We ran r2SCAN+rVV10 on BaTeO3 (R3m) and found that its magnetic moment is 0.00 μB per formula unit.
When defect chalcopyrite ZnGa2Se4 is calculated with r2SCAN+rVV10, the net magnetic moment is 0.00 μB/formula unit.